{"compound": "AuMo6Se6", "space_group": "C2/m", "method": "r²SCAN+rVV10", "absorptive part of the interband relative permittivity at 0.5 eV": 6.7, "absorptive part of the interband relative permittivity at 0.75 eV": 4.9, "absorptive part of the interband relative permittivity at 1 eV": 2.7, "absorptive part of the interband relative permittivity at 1.25 eV": 3.7, "absorptive part of the interband relative permittivity at 1.5 eV": 6.1, "absorptive part of the interband relative permittivity at 2 eV": 10}